Calculated properties

SnGeS4 in I-4, (100)-plane biaxial strain: +4.5%
functional: GGA-PBEsol
average volume per atom: 27.2 A^3/atom